Simulation summary

Zn2Ga2Sn2Sb5As [C2] | HSE06 | unit-cell volume: 714.9 Å³ | number of atoms in the cell: 24 | volume per atom: 29.79 Å³
NaAlSiS$_{4}$ [I-4, no. 82] | PET-OMAD-S (machine-learned potential) | unit-cell volume (Z = 2): 325.8 Å³
Cd$_{2}$HgSeTe$_{2}$ [Imm2, no. 44] | r2SCAN-L | unit-cell volume (Z = 2): 404.2 Å³
Mg$_{3}$Hg$_{4}$Se$_{2}$Te$_{5}$ [R3m, no. 160] | BEEF-vdW | unit-cell volume (hexagonal axes, Z = 3): 1448 Å³
ordered AgAl$_{0.5}$Ga$_{0.5}$S$_{0.5}$Te$_{1.5}$ [P1, no. 1] | OFR2 | unit-cell volume: 219.0 Å³ | number of atoms in the cell: 8
InScO$_{3}$ [C2/m, no. 12] | PET-OMat-S (machine-learned potential) | unit-cell volume (Z = 4): 261.1 Å³
La$_{4}$PdPt$_{3}$Si$_{4}$ [C2, no. 5] | PET-OMat-S (machine-learned potential) | unit-cell volume (Z = 2): 538.1 Å³
Sc2Ru3Sn2 [I4/mmm] | r²SCAN | unit-cell volume (Z = 2): 245.8 Å³
La$_{5}$Ge$_{3}$ [C2/m, no. 12] | r2SCAN+rVV10 | unit-cell volume: 954.6 Å³ | number of atoms in the cell: 32
cesium tetrachloromercurate [Pnma, no. 62] | vdW-DF3-opt2 | unit-cell volume: 961.8 Å³ | number of formula units Z: 4
Li2SeO4 [R-3] | r²SCAN | unit-cell volume (hexagonal axes): 1570 Å³ | number of atoms in the cell: 126
WTi$_{3}$S$_{7}$Te [Pm, no. 6] | r2SCAN+rVV10 | unit-cell volume (Z = 1): 241.4 Å³ | volume per atom: 20.12 Å³
In2Al2NAs3 [P-4m2] | GFN1-xTB (tight binding) | unit-cell volume: 167.6 Å³ | number of formula units Z: 1
GeSn$_{2}$N$_{4}$ [R3m, no. 160] | PBE | unit-cell volume (hexagonal axes): 526.6 Å³ | number of formula units Z: 6
Cd$_{3}$Zn$_{2}$TeSe$_{4}$ [Cm, no. 8] | r2SCAN+D3(BJ)-ATM | unit-cell volume: 538.9 Å³ | number of formula units Z: 2
SnP [Pmma] | PBEsol | unit-cell volume: 104.3 Å³ | number of atoms in the cell: 4 | volume per atom: 26.08 Å³